DFT results

Sr$_2$Pd$_{15}$Au$_2$ in R$\bar{3}$m was studied in r2SCAN, where its abs. cross section per particle volume (small sphere in water, 400–700 nm) equals 20 μm²/μm³ and its abs. cross section per particle volume (small sphere in water, 700–1350 nm) equals 4.8 μm²/μm³. Pt$_6$Zn$_5$Al in Immm was studied in r2SCAN, where its abs. cross section per particle volume (small sphere in water, 400–700 nm) equals 20 μm²/μm³ and its abs. cross section per particle volume (small sphere in water, 700–1350 nm) equals 5.8 μm²/μm³. K$_3$Au$_2$ in Immm was studied in r2SCAN, where its abs. cross section per particle volume (small sphere in water, 400–700 nm) equals 16 μm²/μm³ and its abs. cross section per particle volume (small sphere in water, 700–1350 nm) equals 18 μm²/μm³. Within r2SCAN+rVV10, Y$_8$Bi$_3$Te$_4$Se in R$\bar{3}$m is found to have an abs. cross section per particle volume (small sphere in water, 400–700 nm) of 14 μm²/μm³ and an abs. cross section per particle volume (small sphere in water, 700–1350 nm) of 16 μm²/μm³.